Simulation summary

At the HSE06 level, PbBi5O7(NO3)4F (space group P1) shows a theoretical bandgap of 2.5 eV.
According to r2SCANh, Ag2CdGeS4 (space group Pmn2_1) has a volume of 23 Å³/atom.